vdW-DF2 predicts that Fe2CoNi4 [I4/mmm] has an average DOS within approximately ±0.4 eV of the Fermi level of 1.446 states/eV per atom, a spin polarization around the Fermi energy of -22.64 % and a maximum spin magnetic moment on a single atom of 2.201 μB.